Calculated properties

Ba2Ti2Fe2As4O (I4/mmm) by r²SCAN → C* value in CIELAB colour space 4, CIE 1976 lightness (L*) 69, a* value 0.00, CIE b* 4, smallest principal plasma frequency ħω_p 0.76 eV, ratio of the second-largest to the largest principal plasma energy 0.95